DFT results

## ordered Hf$_{0.75}$Zr$_{0.25}$Se$_{0.75}$Te$_{1.25}$ in P3m1, #156
rev-vdW-DF2 results
DOS near E$_{F}$ (about ±0.4 eV): 0.274 states/eV per atom

## Ga$_{2}$Ta$_{4}$C(100) in Pbam, #55, 7.2-Å-thick slab
HSE06 results
WF: 4.37 eV

## Al$_{2}$AuBa in Cmcm, #63
r2SCAN results
bulk modulus B: 54 GPa

## CoMgScY in P4mm, #99
r²SCAN+SOC results
spin-only magnetisation: 0.14 T

## P42/mnm MgF2(100) on Pnma SnSe(100)
r²SCAN+rVV10 results
work per unit area to separate the interface into two free surfaces: 0.23 J/m²
shortest nearest-neighbour distance across the interface: 2.99 Å
interface dipole Δ: -0.15 eV

## InGeSe3 in P-31m, (10-13) surface, ending in Se over Se, Ge (out of GeSe), Se (out of GeSe), In, Se and Se
r²SCAN+rVV10 results
E$_{surf}$: 0.29 J/m²

## PbSn$_{3}$Te$_{4}$ in Pm$\bar{3}$m, #221, at 3 gigapascals
SCAN results
volume: 30.5 A^3/atom

## InIrSm in P$\bar{6}$2m, #189
r2SCAN results
remark: 4f levels left out
calculated band gap: 0.00 eV